AuSr2N (No. 166) by r2SCAN → highest phonon frequency 428 cm-1, highest longitudinal phonon frequency at gamma 426 cm-1, mean phonon frequency 153 cm-1, Debye temperature of the mean phonon frequency 293 K, widest phonon gap 56 cm-1, zero point energy 28.4 meV/atom
ZnAu2O4 (I41/amd) by r2SCAN → highest phonon frequency 716 cm-1, mean phonon frequency 335 cm-1, Debye temperature of the mean phonon frequency 643 K, widest phonon gap 225 cm-1, zero point energy 62.4 meV/atom, isochoric specific heat at 298 K 0.258 J/(g K)